| formula | space group | case | functional | remark | result |
|---|---|---|---|---|---|
| Ca3BaTe4 | P63/mmc | - | r2SCAN and r2SCAN+rVV10 | - | total (electronic + ionic) dielectric constant 11.1 |
| Mn2CaSi2C | P4/mmm | - | r²SCAN | - | size of the Mn NMR quadrupolar coupling C_Q 46.3 MHz; highest nuclear quadrupole resonance frequency of manganese 12.3 MHz; electric field gradient (EFG) V_zz at silicon nuclei 1.62 ×10²¹ V/m²; silicon electric field gradient (EFG) asymmetry parameter 0.00; electric field gradient (EFG) V_zz at carbon nuclei 2.81 ×10²¹ V/m²; carbon electric field gradient (EFG) asymmetry parameter 0.00 |
| Au3Cu2V | P4/mmm | - | r²SCAN | - | orbital-resolved DOS at E_F for V 3d (eV⁻¹ per V atom) 0.86; orbital-resolved DOS at E_F for Cu 3d (eV⁻¹ per Cu atom) 0.088; orbital-resolved DOS at E_F for Au 5d (eV⁻¹ per Au atom) 0.089 |
| C30H34 | P-1 | - | HSE06 | - | theoretical smallest direct band-gap energy E_g,dir 2.25 eV; theoretical fundamental gap including spin–orbit effects 2.22 eV |
| AlGaCa2 | P4/mmm | - | r²SCAN | - | unscreened free-carrier plasma energy ħω_p 6.20 eV; lowest principal unscreened plasma frequency 6.12 eV; lowest volume plasmon energy E_p 12.11 eV; plasmonic quality factor −ε_1/ε_2 at 633 nm 0.66; solar absorptance at zero transmittance 34 %; luminous transmittance T_lum for a 10 nm thin film 35 % |
| TlSe-type GaInTe2 | I4/mcm | +1% biaxial strain in the (110) plane | r²SCAN | doubtful | lowest optical phonon frequency at Γ (imaginary shown as negative) -40.05 1/cm |
| TiHf3C2Se2 | P3m1 | - | r²SCAN | - | real part of the dielectric function at 633 nm -1.8; imaginary permittivity ε″ at 633 nm 12 |
| Cd4SeS3 | R3m | S vacancy, site 3a at 0 0 0.56, in the growth that favours it most | r2SCAN+rVV10 with HSE06 band edges | further charges may be stable | defect formation energy E^f for a mid-gap Fermi level 1.36 eV |